r2SCAN+rVV10 shifted to the HSE06 gap run on C10H9BrClNO2 in No. 4 finished: nb(589 nm) = 1.72, refractive index n at 39° from [100] (λ = 589 nm) = 1.79, n(589 nm) at 33° from c = 1.92